Crystal & Space group & Theory & Result \\
\hline
SnGeSTe & Cm, monoclinic & PET-OMat-S (machine-learned potential) & conventional cell volume 218.6 Å³; number of formula units Z 2 \\
RbKTa2Te2O12 & Imm2 & r2SCAN & unit cell volume (36 atoms) 542.2 Å³ \\